Calculated properties

Compound, Symmetry, Case, Method, Remark, Result
monoclinic HfO2, No. 14, complex formed by lutetium substituting for hafnium and strontium substituting for hafnium, PBE0, the host may rearrange around Lu_Hf–Sr_Hf(-1); the host may rearrange around Sr_Hf(0), "Eb (Lu_Hf′ + Sr_Hf^× → (Lu_Hf-Sr_Hf)′, energy cost of separating the pair) 0.57 eV"
α-quartz SiO2, P3221, B on Si's site next to interstitial H, HSE, -, "Eb (B_Si^× + H_i^• → (B_Si-H_i)^•, energy cost of separating the pair) 0.50 eV; Eb (B_Si′ + H_i^• → (B_Si-H_i)^×, energy cost of separating the pair) 2.28 eV"